Simulation summary

1. Sm5Tl2 (C2/c): r2SCAN (remark: with spin-orbit coupling) energy above the lowest-energy combination of other phases 52 meV atom⁻¹